- orthorhombic PdPS (Pbcn): r2SCAN+rVV10 net magnetic moment 0.00 μB per formula unit